With PET-OMAD-S (machine-learned potential), we obtain for CdSiSb2 in I-42d a lowest optical phonon at the zone centre (negative if imaginary) of 33.62 cm⁻¹, a mean linear thermal expansion coefficient at 300 K of 5.233 10⁻⁶/K, a mean Grüneisen parameter at 300 K of 0.591, a heat capacity at constant pressure at 300 K of 93.88 J/(mol K) and an entropy at 298.15 K of 158.84 J/(mol K).
Calculations on hexagonal Ni2Sn3 in P63/mmc with r2SCAN yield a lowest optical phonon at the zone centre (negative if imaginary) of 64.85 cm⁻¹, a mean linear thermal expansion coefficient at 300 K of 13.03 10⁻⁶/K, a mean Grüneisen parameter at 300 K of 1.954, a heat capacity at constant pressure at 300 K of 123.40 J/(mol K) and an entropy at 298.15 K of 186.40 J/(mol K).
Calculations on SnSi2 in C2/m with PBEsol yield a lowest optical phonon at the zone centre (negative if imaginary) of 66.24 cm⁻¹, a mean linear thermal expansion coefficient at 300 K of 3.062 10⁻⁶/K, a mean Grüneisen parameter at 300 K of 0.442, a heat capacity at constant pressure at 300 K of 64.92 J/(mol K) and an entropy at 298.15 K of 83.67 J/(mol K).
Calculations on cubic CLu3Mg in Pm-3m with PBEsol yield a lowest optical phonon at the zone centre (negative if imaginary) of 81.60 cm⁻¹, a mean linear thermal expansion coefficient at 300 K of 8.120 10⁻⁶/K, a mean Grüneisen parameter at 300 K of 1.035, a heat capacity at constant pressure at 300 K of 119.65 J/(mol K) and an entropy at 298.15 K of 184.05 J/(mol K).
With r2SCAN, we obtain for orthorhombic Cu2HgS2Se2Si in Fmm2 a lowest optical phonon at the zone centre (negative if imaginary) of 31.77 cm⁻¹, a mean linear thermal expansion coefficient at 300 K of 10.02 10⁻⁶/K, a mean Grüneisen parameter at 300 K of 1.175, a heat capacity at constant pressure at 300 K of 184.48 J/(mol K) and an entropy at 298.15 K of 282.56 J/(mol K).
With PBEsol, we obtain for orthorhombic IrMo2Rh in Pmmm a lowest optical phonon at the zone centre (negative if imaginary) of 129.3 cm⁻¹, a mean linear thermal expansion coefficient at 300 K of 6.661 10⁻⁶/K, a mean Grüneisen parameter at 300 K of 2.305, a heat capacity at constant pressure at 300 K of 97.24 J/(mol K) and an entropy at 298.15 K of 128.24 J/(mol K).
Calculations on monoclinic Al2GaN4Sc in P2/m with r2SCAN yield a lowest optical phonon at the zone centre (negative if imaginary) of 157.4 cm⁻¹, a mean linear thermal expansion coefficient at 300 K of 8.297 10⁻⁶/K, a mean Grüneisen parameter at 300 K of 1.948, a heat capacity at constant pressure at 300 K of 144.08 J/(mol K) and an entropy at 298.15 K of 111.60 J/(mol K).
Calculations on YInAl2N4 in I-4 with PET-OMAD-S (machine-learned potential) yield a lowest optical phonon at the zone centre (negative if imaginary) of 145.1 cm⁻¹, a mean linear thermal expansion coefficient at 300 K of 4.162 10⁻⁶/K, a mean Grüneisen parameter at 300 K of 0.840, a heat capacity at constant pressure at 300 K of 143.84 J/(mol K) and an entropy at 298.15 K of 136.96 J/(mol K).
Calculations on tetragonal B4GaP4Sb in I-4 with PET-OMAD-S (machine-learned potential) yield a lowest optical phonon at the zone centre (negative if imaginary) of 158.8 cm⁻¹, a mean linear thermal expansion coefficient at 300 K of 3.874 10⁻⁶/K, a mean Grüneisen parameter at 300 K of 0.739, a heat capacity at constant pressure at 300 K of 174.5 J/(mol K) and an entropy at 298.15 K of 156.7 J/(mol K).
Calculations on tetragonal AgScSe2 in P-421m with PET-OMAD-S (machine-learned potential) yield a lowest optical phonon at the zone centre (negative if imaginary) of 53.20 cm⁻¹, a mean linear thermal expansion coefficient at 300 K of 13.45 10⁻⁶/K, a thermal expansion coefficient across the c axis at 300 K of 28.03 10⁻⁶/K, a thermal expansion coefficient along the c axis at 300 K of -15.71 10⁻⁶/K, a mean Grüneisen parameter at 300 K of 1.307 and a heat capacity at constant pressure at 300 K of 97.16 J/(mol K).
Calculations on tetragonal Nb2Si in I4/mcm with r2SCAN yield a lowest optical phonon at the zone centre (negative if imaginary) of 142.1 cm⁻¹, a mean linear thermal expansion coefficient at 300 K of 5.624 10⁻⁶/K, a mean Grüneisen parameter at 300 K of 1.481, a heat capacity at constant pressure at 300 K of 67.92 J/(mol K) and an entropy at 298.15 K of 76.92 J/(mol K).
With r2SCAN, we obtain for cubic Al2NY6 in Fm-3m a lowest optical phonon at the zone centre (negative if imaginary) of 47.60 cm⁻¹, a mean linear thermal expansion coefficient at 300 K of 10.87 10⁻⁶/K, a mean Grüneisen parameter at 300 K of 1.310, a heat capacity at constant pressure at 300 K of 217.62 J/(mol K) and an entropy at 298.15 K of 313.47 J/(mol K).
With r2SCAN, we obtain for hexagonal B4HfMo in P6/mmm a lowest optical phonon at the zone centre (negative if imaginary) of 145.6 cm⁻¹, a mean linear thermal expansion coefficient at 300 K of 7.201 10⁻⁶/K, a thermal expansion coefficient across the c axis at 300 K of 3.917 10⁻⁶/K, a thermal expansion coefficient along the c axis at 300 K of 13.77 10⁻⁶/K, a mean Grüneisen parameter at 300 K of 2.063 and a heat capacity at constant pressure at 300 K of 101.70 J/(mol K).
Calculations on tetragonal In2S2Te in I41md with PBEsol yield a lowest optical phonon at the zone centre (negative if imaginary) of 27.93 cm⁻¹, a mean linear thermal expansion coefficient at 300 K of 7.098 10⁻⁶/K, a mean Grüneisen parameter at 300 K of 0.282, a heat capacity at constant pressure at 300 K of 116.85 J/(mol K) and an entropy at 298.15 K of 201.45 J/(mol K).
Calculations on tetragonal BiSiTa in P4/nmm with PBEsol yield a lowest optical phonon at the zone centre (negative if imaginary) of 74.59 cm⁻¹, a mean linear thermal expansion coefficient at 300 K of 8.921 10⁻⁶/K, a mean Grüneisen parameter at 300 K of 1.690, a heat capacity at constant pressure at 300 K of 70.95 J/(mol K) and an entropy at 298.15 K of 98.91 J/(mol K).
Calculations on tetragonal CdMgP4Si2 in I-4 with r2SCAN yield a lowest optical phonon at the zone centre (negative if imaginary) of 92.58 cm⁻¹, a mean linear thermal expansion coefficient at 300 K of 4.136 10⁻⁶/K, a mean Grüneisen parameter at 300 K of 0.612, a heat capacity at constant pressure at 300 K of 167.92 J/(mol K) and an entropy at 298.15 K of 189.44 J/(mol K).
Calculations on M-type lutetium orthotantalate (LuTaO4) with r2SCAN yield a lowest optical phonon at the zone centre (negative if imaginary) of 101.7 cm⁻¹, a mean linear thermal expansion coefficient at 300 K of 6.782 10⁻⁶/K, a mean Grüneisen parameter at 300 K of 1.334, a heat capacity at constant pressure at 300 K of 114.30 J/(mol K) and an entropy at 298.15 K of 120.06 J/(mol K).
With PET-OMAD-S (machine-learned potential), we obtain for tetragonal AlAs4GaIn2 in P-4m2 a lowest optical phonon at the zone centre (negative if imaginary) of 47.08 cm⁻¹, a mean linear thermal expansion coefficient at 300 K of 4.821 10⁻⁶/K, a mean Grüneisen parameter at 300 K of 0.559, a heat capacity at constant pressure at 300 K of 187.12 J/(mol K) and an entropy at 298.15 K of 284.48 J/(mol K).
Calculations on half-Heusler LuNiSb (at 8 GPa) with PBEsol yield a lowest optical phonon at the zone centre (negative if imaginary) of 179.4 cm⁻¹, a mean linear thermal expansion coefficient at 300 K of 7.596 10⁻⁶/K, a mean Grüneisen parameter at 300 K of 1.529, a heat capacity at constant pressure at 300 K of 71.55 J/(mol K) and an entropy at 298.15 K of 99.75 J/(mol K).
With r2SCAN, we obtain for cubic AuGaSn in F-43m a lowest optical phonon at the zone centre (negative if imaginary) of 115.2 cm⁻¹, a mean linear thermal expansion coefficient at 300 K of 16.27 10⁻⁶/K, a mean Grüneisen parameter at 300 K of 2.081, a heat capacity at constant pressure at 300 K of 76.08 J/(mol K) and an entropy at 298.15 K of 139.77 J/(mol K).
Calculations on AuAlS2 in R-3m with r2SCAN yield a lowest optical phonon at the zone centre (negative if imaginary) of 91.69 cm⁻¹, a mean linear thermal expansion coefficient at 300 K of 7.027 10⁻⁶/K, a thermal expansion coefficient across the c axis at 300 K of 8.399 10⁻⁶/K, a thermal expansion coefficient along the c axis at 300 K of 4.284 10⁻⁶/K, a mean Grüneisen parameter at 300 K of 0.890 and a heat capacity at constant pressure at 300 K of 87.40 J/(mol K).
With PET-OMAD-S (machine-learned potential), we obtain for Al5AsSb4 in I-4m2 a lowest optical phonon at the zone centre (negative if imaginary) of 53.21 cm⁻¹, a mean linear thermal expansion coefficient at 300 K of 1.797 10⁻⁶/K, a mean Grüneisen parameter at 300 K of 0.215, a heat capacity at constant pressure at 300 K of 226.8 J/(mol K) and an entropy at 298.15 K of 330.7 J/(mol K).
Calculations on InPS2Se2 in P1 with PBEsol yield a lowest optical phonon at the zone centre (negative if imaginary) of 60.06 cm⁻¹, a mean linear thermal expansion coefficient at 300 K of 15.25 10⁻⁶/K, a mean Grüneisen parameter at 300 K of 0.630, a heat capacity at constant pressure at 300 K of 135.30 J/(mol K) and an entropy at 298.15 K of 205.38 J/(mol K).
Calculations on tetragonal MgO (magnesium monoxide) in P42/mnm with PBEsol yield a lowest optical phonon at the zone centre (negative if imaginary) of 103.5 cm⁻¹, a mean electronic relative permittivity of 2.946, a mean linear thermal expansion coefficient at 300 K of 4.929 10⁻⁶/K, a mean Grüneisen parameter at 300 K of 0.667, a heat capacity at constant pressure at 300 K of 36.56 J/(mol K) and an entropy at 298.15 K of 30.18 J/(mol K). Measurements on MgO (Fm-3m) find an electronic permittivity of 2.95 (square of refractive index), a linear thermal expansion coefficient of 13 10⁻⁶/K (ceramic, 298 to 973 K), a heat capacity of 37.2 J/(mol K) (298 K, microcrystal) and a standard entropy of 26.94 J/(mol K) (298.15 K). Measurements on MgO (rock salt, Fm-3m) find a Grüneisen parameter of 1.515 (293 K).
Calculations on cubic AgMgPtZr in F-43m with r2SCAN yield a lowest optical phonon at the zone centre (negative if imaginary) of 71.99 cm⁻¹, a mean linear thermal expansion coefficient at 300 K of 11.80 10⁻⁶/K, a mean Grüneisen parameter at 300 K of 2.079, a heat capacity at constant pressure at 300 K of 99.00 J/(mol K) and an entropy at 298.15 K of 160.84 J/(mol K).
Calculations on InAsO4 in I41/amd with r2SCAN yield a lowest optical phonon at the zone centre (negative if imaginary) of 71.02 cm⁻¹, a mean linear thermal expansion coefficient at 300 K of 4.912 10⁻⁶/K, a mean Grüneisen parameter at 300 K of 0.853, a heat capacity at constant pressure at 300 K of 110.70 J/(mol K) and an entropy at 298.15 K of 117.18 J/(mol K). Measurements on InAsO4 (phase not stated) find a heat capacity of 119.32 J/(mol K) (298 K).
With PET-OMAD-S (machine-learned potential), we obtain for orthorhombic AsBeGeP in I212121 a lowest optical phonon at the zone centre (negative if imaginary) of 110.8 cm⁻¹, a mean linear thermal expansion coefficient at 300 K of 5.589 10⁻⁶/K, a mean Grüneisen parameter at 300 K of 0.702, a heat capacity at constant pressure at 300 K of 82.64 J/(mol K) and an entropy at 298.15 K of 94.80 J/(mol K).
With r2SCAN, we obtain for tetragonal CuHf2Sb3 in P-4m2 a lowest optical phonon at the zone centre (negative if imaginary) of 62.20 cm⁻¹, a mean linear thermal expansion coefficient at 300 K of 11.92 10⁻⁶/K, a mean Grüneisen parameter at 300 K of 1.909, a heat capacity at constant pressure at 300 K of 150.48 J/(mol K) and an entropy at 298.15 K of 248.22 J/(mol K).
Calculations on monoclinic NiAs2 (nickel diarsenide) in C2/c with PBEsol yield a lowest optical phonon at the zone centre (negative if imaginary) of 39.80 cm⁻¹, a mean linear thermal expansion coefficient at 300 K of -1.617 10⁻⁶/K, a mean Grüneisen parameter at 300 K of -0.149, a heat capacity at constant pressure at 300 K of 69.00 J/(mol K) and an entropy at 298.15 K of 96.12 J/(mol K).
Calculations on tetragonal C2HfTi in P4/mmm with PET-OMAD-S (machine-learned potential) yield a lowest optical phonon at the zone centre (negative if imaginary) of 207.8 cm⁻¹, a mean linear thermal expansion coefficient at 300 K of 7.125 10⁻⁶/K, a thermal expansion coefficient across the c axis at 300 K of 7.058 10⁻⁶/K, a thermal expansion coefficient along the c axis at 300 K of 7.259 10⁻⁶/K, a mean Grüneisen parameter at 300 K of 1.922 and a heat capacity at constant pressure at 300 K of 75.20 J/(mol K).
With PBEsol, we obtain for orthorhombic HfGeO4 (hafnium germanate) in Pmmm a lowest optical phonon at the zone centre (negative if imaginary) of 65.07 cm⁻¹, a mean linear thermal expansion coefficient at 300 K of 3.805 10⁻⁶/K, a mean Grüneisen parameter at 300 K of 0.870, a heat capacity at constant pressure at 300 K of 113.46 J/(mol K) and an entropy at 298.15 K of 115.02 J/(mol K).
With PBEsol, we obtain for Ga2STe2 in Imm2 a lowest optical phonon at the zone centre (negative if imaginary) of 59.86 cm⁻¹, a mean linear thermal expansion coefficient at 300 K of 9.894 10⁻⁶/K, a mean Grüneisen parameter at 300 K of 0.516, a heat capacity at constant pressure at 300 K of 118.25 J/(mol K) and an entropy at 298.15 K of 194.80 J/(mol K).